monoclinic Y₃Co₂Sn₄ in C2/m was studied in r2SCAN meta-GGA, where its magnetic moment per formula unit equals 0.00 μB.